CaNd2Os3Si9 (Fmm2) by DFT-r2SCAN => unit cell volume (Z = 4) 1067 Å³
LiMgAlO3 (Imm2) by DFT-r2SCAN => conventional cell volume (12 atoms) 99.48 Å³
SrCdHf2N4 (R-3m) by r2SCAN+rVV10 => volume of the unit cell (hexagonal axes) 319.9 Å³, number of formula units Z 3
ZnTiO3 (R-3) by DFT-PBEsol => conventional cell volume (hexagonal axes, 60 atoms) 620.7 Å³, volume per atom 10.35 Å³
Ba4BiTeSBr (I-4m2) by r2SCAN+SOC => unit cell volume (16 atoms) 652.1 Å³
Cs2SeF2Br2Cl2 (Fmmm) by DFT (LDA) => cell volume (36 atoms) 958.9 Å³
Ta3SiN4 (Pm-3m) by DFT-r2SCAN => unit cell volume 84.72 Å³, number of atoms in the cell 8
La2Pd4Ga3 (Cmce) by DFT-r2SCAN => unit cell volume (Z = 4) 690.8 Å³, volume per atom 19.19 Å³